First-principles data

Q: What does PBEsol give for SrTiV2O8 [P-3m1] (started as P-3)?
A: The E − E(P-3m1) is 0.00 meV atom⁻¹.